compound, space group, theory, result
monoclinic NiNbO4, No. 13, r2SCAN+U, average electron effective mass 0.84 m0
Ba6TeSe5, C2/m, r2SCAN+rVV10, m_e* (DOS) 1.0 m0; effective DOS N_c (T = 300 K) 2.6e+19 per cm³; CB1–CB2 separation 0.40 eV; m_h* 0.85 m0; hole DOS mass m_dh 1.7 m0; effective DOS N_v (T = 300 K) 5.7e+19 per cm³
LaPdF7, P21/c, DFT (r2SCAN), 44 component of the elastic stiffness tensor in Voigt notation 44.4 GPa; 55 component of the elastic stiffness tensor in Voigt notation 35.9 GPa; 66 component of the elastic stiffness tensor in Voigt notation 28.5 GPa; 15 component of the elastic stiffness tensor in Voigt notation 19.3 GPa; 25 component of the elastic stiffness tensor in Voigt notation -11.1 GPa; 35 component of the elastic stiffness tensor in Voigt notation 4.2 GPa
monoclinic LaC2IO6, No. 15, hybrid DFT (HSE06), calculated smallest direct gap 4.35 eV; calculated energy gap including spin-orbit interaction 4.16 eV; calculated spin-orbit-corrected direct band-gap energy 4.20 eV